First-principles data

MgMnGa4Se8 (space group P-4, tetragonal) / r2SCAN+rVV10 / conventional cell volume 348.0 Å³ / number of formula units Z 1